Simulation summary

According to r2SCAN+rVV10, Rb2ZrAs2 [Ibam] has a ΔH_f of -0.8 eV per atom.

At the r2SCAN with HSE06 band edges level, substitutional phosphorus on the silicon site in trigonal ordered Ge₀.₅Si₀.₅O₂ [P3₁21] shows a zero-phonon transition energy for hole capture by the q = -1 defect of 5.25 eV, a d_FC (hole capture, initial charge state -1) of 2.85 eV, a mean phonon energy of the q → q + 1 hole-capture transition with q = -1 of 50 meV, a classical NMP hole-capture barrier (initial charge state -1) of 0.50 eV, a vertical emission energy for radiative hole capture by the -1 state of 2.40 eV and a FWHM at room temperature of the luminescence from hole capture by a centre of charge -1 of 1.03 eV.

According to r2SCAN, trigonal V₂SnSrO₈ [P-3m1] has a mean Bader basin volume V_Bader of Sr of 17.7 Å^3, a mean Bader basin volume V_Bader of Sn of 9.8 Å^3, a mean Bader basin volume V_Bader of V of 7.6 Å^3 and a mean Bader basin volume V_Bader of O of 17.1 Å^3.

At the r2SCAN level, tetragonal Ga₂ScCa [P4/mmm] shows a mean atoms-in-molecules (AIM) charge on Ca of 1.29 e, a mean atoms-in-molecules (AIM) charge on Sc of 1.41 e and a mean atoms-in-molecules (AIM) charge on Ga of -1.35 e.

According to PBEsol, tetragonal Ag₂Si [P4/nmm] has a ΔH_f of 0.2 eV per atom.

At the r2SCAN+rVV10 level, orthorhombic Ga₂NiCa [Cmcm] shows a calculated band-gap energy of 0.0 eV.

At the rSCAN level, tetragonal YScN₂ [P4/nmm] (remark: doubtful: it includes the strain energy of another functional's geometry) shows a ΔH_f of -2.1 eV per atom.

At the SevenNet-0 (machine-learned potential) level, orthorhombic Sc₂Se₃ (scandium sesquiselenide) [Pnma] (+3% biaxial strain in the (001) plane) shows an atomic volume of 22 A^3/atom.

At the HSE06 level, orthorhombic FeLa₂SbO₇ [Imma] shows a highest Fe on-site moment magnitude within atom-centered spheres of 4.09 μ_B.

According to r2SCAN, hexagonal Ru₃Hf₃Ge₂Si [P-62m] has a bulk modulus K of 206 GPa.

According to r2SCAN+rVV10 with dielectric-dependent hybrid r2SCAN band edges, a film of tetragonal silver indium sulfide (103) on tetragonal silver indium selenide (103), fit 3 (remark: not checked against measurements) has a barrier height for holes going from AgInS₂ to AgInSe₂ of -0.39 eV and a barrier height for electrons going from AgInSe₂ to AgInS₂ of 0.33 eV.

At the r2SCAN+rVV10 level, amorphous Ge33Te49S18 (remark: a learned potential made the glass) shows a harmonic c_V at 500 K of 0.265 kJ/(kg K) and a harmonic c_V at 600 K of 0.267 kJ/(kg K).

At the r2SCAN level, cubic AlPu₃ [Pm-3m] shows an intraband plasma frequency of 3.13 eV, a root-mean-square Fermi velocity of 3.86 ×10⁵ m/s, a figure of merit ρ_0λ of 21.1 ×10⁻¹⁶ Ω m² and a charge-current spin polarization P_j of -34 %.

According to LDA, Mg4Zn2S3Te3 [P3m1] (on the lattice of Cd4Zn2S3Te3) has a calculated minimum direct band gap of 1.153 eV.

At the r2SCAN level, tetragonal PdVTi₂N [P4/mmm] (remark: metallic, and in good metals electrons carry most of the heat) shows a bulk/shear modulus ratio of 1.88, a speed of longitudinal sound waves of 7.11 km/s, a transverse wave speed c_T of 3.97 km/s, a mean sound speed of 4.42 km/s, a T_D of 556 K and a κ_min of 1.5 W/m·K.

According to r2SCAN, orthorhombic Pu₂CrBaN₄ [Cmcm] has an atomic volume of 16 A^3/atom.

According to LDA, an orthorhombic VMgO₃(010) slab [Cmcm] (10.1 Å film) has a surface ionization energy of 4.5 eV.

At the r2SCAN level, orthorhombic ZrCuNaS₃ [Cmcm] (remark: has imaginary modes) shows a lowest phonon frequency ω_min (imaginary shown as negative) of -13 cm⁻¹, a highest lattice vibrational frequency of 342 cm⁻¹ and a highest longitudinal-optic mode frequency at the Brillouin zone centre of 341 cm⁻¹.

At the r2SCAN level, hole self-trapping in triclinic Bi₂La₄O₉ [P1] shows a stabilisation energy of the self-trapped state of 0.76 eV, a level energy relative to the VBM (E − E_VBM) of 1.76 eV and an energy cost of the lattice distortion of 1.00 eV.

At the HSE06 level, tetragonal SnCu₂Ca [P4/mmm] (on the lattice of CaPd2Sn) shows a calculated band-gap energy of 0.0 eV.

According to HSE06 with spin-orbit coupling where it matters, over all directions, tetragonal ordered Mg₀.₅Zn₀.₅S [P-4m2] has an electron effective mass of 0.24 m₀.

According to HSE06 + SOC, holes in cubic Bi₂Pt₃Se₂ [I2₁3] has a thermopower S with 1e+18 carriers/cm³ at room temperature of -7 μV/K, a thermopower S with 1e+19 carriers/cm³ at room temperature of -7 μV/K, a thermopower S with 1e+20 carriers/cm³ at room temperature of -7 μV/K and a thermopower S with 1e+21 carriers/cm³ at room temperature of -5 μV/K.

At the r2SCAN + SOC level, SrAgSF [P4/nmm] shows a valence-band spin splitting of 0.00 meV, a linear spin-splitting coefficient for holes of 0.00 eV Å, a spin-orbit-induced spin splitting in the conduction band of 0.00 meV and a spin-splitting coefficient α_CB of 0.00 eV Å.

At the r2SCAN+U level, TlPu2I6 [P-31m] shows an absolute value of the spin moment μ_S at the Pu site (SOC included) of 5.15 μ_B and a total spin magnetic moment with spin-orbit coupling of 10.72 μB per formula unit.

According to PBEsol0, antiperovskite Mg3NAs [Pm-3m] (at 2.5 GPa) has a calculated minimum direct band gap of 3.000 eV.

At the TPSS level, tetragonal ordered Cs₀.₅K₀.₅CaBi [P4mm] (remark: doubtful: it includes the strain energy of another functional's geometry) shows a ΔH_f of -0.7 eV per atom.

At the PBEsol level, monoclinic ordered Sn₀.₇₅Ge₀.₂₅Se [Cm] (at 0.5 GPa) (remark: doubtful) shows an average electronic part of the relative permittivity of 12.21 and a n_avg (long-wavelength limit, mean over directions) of 3.494.

At the r2SCAN level, tetragonal GaPd₄La₂As₃ [P-4m2] shows a Fermi-level density of states of 0.42 per eV per atom.

According to r2SCAN, tetragonal BiGaNi₅ [P4/mmm] has a bare Drude plasma energy of 3.08 eV, a lowest principal unscreened plasma frequency of 2.93 eV, a lowest plasmon energy of 16.07 eV, a quasi-static Q_LSPR (−ε_1/ε_2) at 633 nm of 0.58, a solar absorptance at zero transmittance of 34 % and a visible transmittance T_vis at a film thickness of 10 nm of 26 %.

According to HSE06, substitutional silicon on the boron site in monoclinic AgBO₂ (silver metaborate) [Cc] has an E(+/0) - E_VBM of 0.76 eV, an E_CBM - E(+/0) of 2.01 eV, an E(0/-) - E_VBM of 1.14 eV and an E_CBM - E(0/-) of 1.64 eV.

According to RPBE, a monoclinic BiRhSb(11-1) slab [P2₁/c] has a surface energy of 0.7 J m⁻².

According to r2SCAN+rVV10, bcc sodium (100)/rock-salt gadolinium antimonide (100) has a work of separation W_sep of 0.601 J m⁻², a minimum interfacial distance of 3.04 Å and a work function difference (Na minus GdSb) of -1.42 eV.